## SrCu2Sb2 (P4/nmm)
r2SCAN+rVV10 results
magnetic moment per atom: 0.00 Bohr magnetons per atom

## SrTeS2 (C2/c)
r2SCAN+rVV10 shifted to the HSE06 gap results
theoretical E_onset − Eg: 0.15 eV
direct absorption edge (α = 10 μm⁻¹): 1.80 eV
linear absorption coefficient (direct transitions, 589 nm): 25 per μm
theoretical maximum power conversion efficiency of a 0.5 μm thick solar cell from direct absorption: 27.8 %

## Sc2S2Se (Immm)
MACE-MPA-0 (machine-learned potential) results
frequency of the lowest Γ-point optical mode (negative values denote imaginary frequencies): 60.52 cm-1

## C8H12N2NiO4S (Pmc21)
r2SCAN+rVV10 results
energy above the hull (EAH): 154 meV per atom
cohesive energy (E_coh): 4.66 eV per atom
volumetric mass density: 1.99 g/cm³